Simulation summary

Task: estimate the r²SCAN result for orthorhombic Sc₂GeSb (Cmcm).
Answer: V_zz(Ge) -9.40 ×10²¹ V/m², EFG asymmetry parameter η at the Ge site 0.11, modulus of the germanium nuclear quadrupole coupling e²Qq/h 44.6 MHz, highest Ge NQR frequency 7.42 MHz, V_zz(Sb) 2.30 ×10²¹ V/m² and EFG asymmetry parameter η at the Sb site 0.14